{"formula": "Li3NiO2", "sg": "P42/mnm", "xc": "DFT-PBEsol", "unit-cell volume [Å³]": 127.1, "number of formula units Z": 2}
{"formula": "SmScMg2", "sg": "Fm-3m, No. 225", "xc": "DFT-r2SCAN", "unit-cell volume (Z = 4) [Å³]": 413.6, "volume per atom [Å³]": 25.85}